Computed values

CrZrSe4 in P2/m, no. 10 by r2SCAN+rVV10 (remark: metallic, and in good metals electrons carry most of the heat) → Pugh ratio (K/G) 2.03, compressional wave velocity 3.47 km/s, shear-wave speed cs 1.89 km/s, Debye sound velocity vD 2.11 km/s, Debye temperature 221 K, minimum lattice thermal conductivity κ_min 0.50 W m⁻¹ K⁻¹
KMgBi in P4/nmm by r2SCAN → incompressibility 22 GPa
Cu10Al7 in C2/m by r2SCAN → 3d-projected local density of states at the Fermi level per eV per copper atom 0.066, 3p-projected local density of states at the Fermi level per eV per aluminum atom 0.26
Mg3VO4 in P2/c by r2SCAN+U → total magnetic moment per atom 0.00 μB/atom
C9H17NO6 in P21, no. 4 by r2SCAN+rVV10 and r2SCAN → dominant Raman mode frequency 3018 cm-1, area % of the strongest Raman peak 9, Raman efficiency of the strongest peak 48 ×10⁻⁹ per cm per sr, Raman efficiency (total) 530 ×10⁻⁹ per cm per sr, average high-frequency dielectric constant ε∞ 2.50
Ti10GeSb6 in P-31m, no. 162 by r2SCAN → electronic density of states N(EF) with SO coupling 0.68 per eV per atom
ScInAl2Sb4 in P3m1, no. 156, superlattice, 1/1 stacking by SCAN → computed VBM–CBM gap 0.00 eV
SrBiS2F in P4/nmm, no. 129 by r2SCAN + spin-orbit coupling (remark: The undoped crystal's own electrons and holes change the coefficient by 10 μV/K or more up to 10¹⁸ per cm³ at 600 K and up to 10¹⁹ at 900 K, and the second set's often at heavier doping and lower temperature too. Those values, of which some even have their sign reversed, hang on the gap, and on giving electrons and holes the same relaxation time. r2SCAN usually makes a gap too narrow. HSE06 gives these bands a gap of 0.70 eV) → intrinsic Seebeck coefficient along the a axis at 300 K -218 μV/K, intrinsic Seebeck coefficient along the a axis at 600 K -140 μV/K, intrinsic Seebeck coefficient along the a axis at 900 K -120 μV/K, c-axis Seebeck coefficient αc (undoped, T = 900 K) 310 μV/K
Fr2ZnF4 in I4/mmm by r2SCAN → shortest Zn–F bond length 1.95 Å, shortest Fr–F bond length 3.07 Å
U(HPO3)2 in P-3m1, no. 164 by r2SCAN+rVV10 → absolute value of the spin moment μS at the U site (SOC included) 1.57 μB
CuInW2O8 in C2/c, no. 15 by r2SCAN → computed min. direct gap 0.86 eV
R-3m Ba3As2O8(01-15) with a Fm-3m LiF(100) overlayer by r2SCAN+rVV10 with HSE06 band edges → Ev(LiF) - Ev(Ba3As2O8) -2.19 eV, Ec(LiF) - Ec(Ba3As2O8) 3.39 eV
La5Ge3 in P63/mcm, no. 193 by r2SCAN (remark: the magnetic order is undecided) → highest magnetic moment on any atom 0.15 μB, net magnetization 0.07 T, abs(P(EF)) 27 %
Cu3AsSeS3 in Cm, no. 8, conduction electrons by HSE06 + spin-orbit coupling → Seebeck coefficient S at T = 900 K and doping concentration 1e+18 cm⁻³ 8 μV/K, Seebeck coefficient S at T = 900 K and doping concentration 1e+19 cm⁻³ -162 μV/K, Seebeck coefficient S at T = 900 K and doping concentration 1e+20 cm⁻³ -202 μV/K, Seebeck coefficient S at T = 900 K and doping concentration 1e+21 cm⁻³ -86 μV/K
LiAg2US4 in P2/m, no. 10 by r2SCAN → absolute value of the spin moment μS at the U site (SOC included) 1.13 μB
LaWN3 in C2/c, no. 15 by r2SCAN → static relative permittivity εr screening a point charge 17.6